r2SCAN+U and HSE06 run on Ni9O10 in P-1 finished: highest infrared-active longitudinal optical mode frequency = 626 cm^-1
r2SCAN run on SnMnAgS4 in Imma, #74, at 300 K finished: single-grain lattice thermal conductivity κ_l (a axis, 100 nm grain) = 1.5 W/m·K, b-axis κ_ph within one 100 nm crystallite = 1.8 W/m·K, lattice contribution to the thermal conductivity along c within one grain of size 100 nm = 1.2 W/m·K
r2SCAN run on In2Zn2Rh3 in C2/m, #12 finished: second-order elastic constant C11 = 224 GPa, second-order elastic constant C12 = 111 GPa, second-order elastic constant C13 = 74.8 GPa, second-order elastic constant C22 = 256 GPa, second-order elastic constant C23 = 98.1 GPa, second-order elastic constant C33 = 183 GPa
r2SCAN+rVV10 run on CoGa3(100) (P4_2/mnm)/SrMg(110) (Pm-3m) interface finished: work of separation = 1.87 J m⁻², shortest interatomic distance across the interface = 2.59 Å, interfacial contact potential = 1.38 eV
r2SCAN+U run on CoSrF5 in C2/c, #15 finished: m_h* along b = 2.2 m₀
r2SCAN run on SrPdSbO6 in P312 finished: compression modulus = 101 GPa
HSE06 run on Sr2Pd2Sn in Fdd2 finished: computed electronic band gap E_g with SOC included = 0.00 eV
r2SCAN+U+rVV10 run on V2Tl3KCl9 in C2/m, #12 finished: cell volume per atom = 27.8 Å^3/atom
r2SCAN run on PbFCl-type GdOCl finished: mean force-constant self-term for Gd = 199 N/m, mean force-constant self-term for O = 181 N/m, mean force-constant self-term for Cl = 63 N/m
r2SCAN+rVV10 run on BaSI in C2/m, #12 finished: average Ba Bader charge = 1.50 e, average S Bader charge = -0.75 e, average I Bader charge = -0.75 e
r2SCAN, against HSE06's band edges run on orthorhombic Mo3Lu2O12, Fe(Lu) center finished: depth of the donor charge transition level from the CBM = 4.37 eV, acceptor level above the VBM = 4.02 eV, ionisation energy of the defect's deepest level with respect to the closer band edge = 1.46 eV
r2SCAN run on Co9Ta2La in R-3m, #166 finished: La 5d contribution to N(E_F) in states per eV per La atom = 0.38, La 4f contribution to N(E_F) in states per eV per La atom = 0.091, Ta 5d contribution to N(E_F) in states per eV per Ta atom = 0.67, Co 3d contribution to N(E_F) in states per eV per Co atom = 0.93
r2SCAN+rVV10 run on ordered Cs1.5Li0.5CeTe3 in C2/m, #12 finished: number of 5p electrons per cesium atom in filled states = 6.0, centroid of the occupied Cs 5p PDOS (E_VBM = 0) = -8.29 eV, number of 5d electrons per cerium atom in filled states = 2.1, number of 4f electrons per cerium atom in filled states = 1.0, centroid of the occupied Ce 4f PDOS (E_VBM = 0) = -0.37 eV, number of 5s electrons per tellurium atom in filled states = 1.7
GW (G0W0@r2SCAN) run on Ca4MgSe5 in R-3m finished: computed VBM–CBM gap = 4.01 eV
r2SCAN+rVV10 run on Fr3AuCl2 in Immm finished: principal component of the electric field gradient at the chlorine site = -0.084 ×10²¹ V/m², Cl-site field-gradient asymmetry parameter = 0.91, size of the Cl NMR quadrupolar coupling C_Q = 0.166 MHz, highest NQR transition frequency for Cl = 0.094 MHz
r2SCAN run on Cr4MnCuS8 in F-43m, #216, at 300 K finished: 3rd-order/2nd-order force ratio in percent for thermal displacements with classical statistics = 17, 4ph percentage of the scattering rate of heat-carrying modes = 5, percentage contribution of tunneling to thermal conductivity = 2